| compound | space group | functional | remark | result |
|---|---|---|---|---|
| Rh2Ru | Amm2 | r2SCAN | - | magnetic moment per formula unit 0.00 μB |
| SnAg2SeS2 | Cmc2_1 | r2SCAN+rVV10 | - | net moment 0.00 μB/formula unit |
| BaSn2O6H6 | R-3 | r2SCAN | - | net magnetic moment 0.00 μB per formula unit |
| HfPdGe | Pnma | r2SCAN | - | net moment 0.00 μB/formula unit |
| RuSr2O5 | Cmce | r2SCAN | - | total moment μ_tot 0.00 μB per formula unit |
| MoSnO4 | Cmmm | r2SCAN | - | magnetic moment per formula unit 0.00 μB |
| V5As3 | Pnma | r2SCAN | - | magnetic moment 0.00 μB/formula unit |
| YLuLi2F8 | I-4 | HSE06 | - | total spin moment per formula unit 0.00 μB |
| PbBr2 | P-3m1 | r2SCAN+rVV10 | - | magnetic moment 0.00 μB/formula unit |
| AlNdO3 | Imma | r2SCAN | 4f moments left out | magnetic moment 0.00 μB/formula unit |
| Na4Sn | I4/m | r2SCAN | - | magnetic moment per formula unit 0.00 μB |
| CoY4 | Fdd2 | r2SCAN | - | total spin moment per formula unit 0.83 μB |
| InBiTe | Pnma | r2SCANh | - | net moment 0.00 μB/formula unit |
| InSc4N5 | I4/m | r2SCAN | - | net magnetic moment 0.00 μB/formula unit |
| MnBa2TlCl8 | P-1 | r2SCAN+U+rVV10 | - | total magnetic moment per formula unit 4.00 μB |
| Sn2ClF3 | P2_13 | r2SCAN | - | total magnetic moment per formula unit 0.00 μB |
| LaLiSi | P4/nmm | rev-vdW-DF2 | - | total magnetic moment 0.00 μB/formula unit |
| Ti3Pd3BeSi2 | P-62m | r2SCAN | - | total magnetic moment 0.00 μB per formula unit |
| AlCo2Hf2 | Cmmm | r2SCAN | - | net moment 0.00 μB/formula unit |
| FeWV2Ta2 | P4mm | r2SCAN | doubtful | total magnetic moment per formula unit 0.07 μB |
| Bi2EuO4 | R-3m | r2SCAN+rVV10 | the magnetic order is undecided | total magnetic moment 0.00 μB/formula unit |
| Pt6CuMn | I4/mmm | PBEsol | - | magnetic moment 0.00 μB per formula unit |
| MoZr3Se6 | R-3 | HSE06 | another spin order may be lower | net moment per formula unit 1.79 μB |
| Mn2Te | Cmcm | HISS | not the ground state | net moment per formula unit 7.82 μB |